DFT results

- strontium yttrium niobate (Sr2YNbO6) (Fm-3m): r2SCAN meta-GGA effective mass of electrons 0.75 mₑ
- Hg3Zn3S5Se (P3m1): r2SCAN meta-GGA effective mass of electrons 0.09 mₑ
- neodymium disulfide (NdS2) (P21/c): r2SCAN meta-GGA effective mass of electrons 0.38 mₑ
- K3 La1 Pr2 Te6 (C2/m): r2SCAN+rVV10 effective mass of electrons 0.51 mₑ
- KLi2CuI4 (I-42m): r2SCAN+rVV10 effective mass of electrons 0.33 mₑ
- O8 P2 Pb1 Zr1 (P-3m1): MS-PBEl (remark: doubtful) effective mass of electrons 0.81 mₑ
- high-temperature yttrium borohydride: r2SCAN meta-GGA effective mass of electrons 0.76 mₑ
- stibnite-type BiSbSe3: r2SCAN+rVV10 effective mass of electrons 0.43 mₑ
- As1 Ba1 H1 Zn1 (P4/nmm): TASK effective mass of electrons 0.22 mₑ
- As3 Na5 Si1 (P21/c): r2SCAN meta-GGA effective mass of electrons 0.77 mₑ
- Cs1 O12 P4 Sm1 (P21/c): r2SCAN meta-GGA effective mass of electrons 0.59 mₑ
- Bi1 O6 Pa1 Rb2 (Fm-3m): r2SCAN meta-GGA effective mass of electrons 0.58 mₑ